{"compound": "SiO2", "space_group": "Pna21", "method": "DFT-PBEsol", "remark": "doubtful", "lattice constant b [Å]": 7.068}
{"compound": "Fe2Ni2O", "space_group": "Cmmm", "method": "DFT-PBEsol", "remark": "doubtful", "lattice constant b [Å]": 6.593}